Formula	Symmetry	Method	Remark	Result
tetragonal Ti<sub>5</sub>Ru	P4/mmm	SevenNet-0 (machine-learned potential)	doubtful: it relaxed to a cell whose proportions differ from the given one's by over 8%	unit-cell volume 98.18 Å³; number of atoms in the cell 6
orthorhombic La<sub>2</sub>Ag<sub>3</sub>Si	Pmm2	N12	-	unit-cell volume 139.1 Å³; number of formula units Z 1
tetragonal Fe<sub>2</sub>Ni<sub>12</sub>GaGe	I4/mmm	DFT (PBEsol)	-	unit-cell volume (32 atoms) 345.5 Å³
ilmenite-type ZnGeO3	R-3	r2SCAN+U	-	unit-cell volume (hexagonal axes) 295.8 Å³; number of formula units Z 6; volume per atom 9.860 Å³
orthorhombic Zr<sub>3</sub>Pd<sub>4</sub>P<sub>3</sub>	Pnma	DFT (r2SCAN)	-	unit-cell volume 632.4 Å³; number of formula units Z 4
orthorhombic Se	Cmcm	PET-OMat-S+D3(BJ) (machine-learned potential)	doubtful: it relaxed to a cell whose proportions differ from the given one's by over 8%	unit-cell volume (8 atoms) 220.4 Å³
hexagonal NbRuN<sub>2</sub>	P-6	SevenNet-l3i5 (machine-learned potential)	-	unit-cell volume 135.3 Å³; number of formula units Z 3
monoclinic BaSrSn<sub>4</sub>As<sub>4</sub>	P2/m	DFT-LDA	-	unit-cell volume 272.6 Å³; number of formula units Z 1; volume per atom 27.26 Å³
orthorhombic Sc<sub>2</sub>S<sub>3</sub>	Fddd	r2SCAN+D3(BJ)	-	unit-cell volume (Z = 16) 1673 Å³
trigonal Mo<sub>2</sub>S<sub>3</sub>Te	P3m1	PBE+D3(BJ)	-	unit-cell volume 112.6 Å³; number of formula units Z 1
hexagonal CrRu<sub>5</sub>	P-62m	PET-OMat-S (machine-learned potential)	-	unit-cell volume 80.75 Å³; number of formula units Z 1
orthorhombic Mg<sub>2</sub>CdO<sub>3</sub>	Immm	DFT (PBEsol)	-	unit-cell volume 128.9 Å³; number of formula units Z 2; volume per atom 10.74 Å³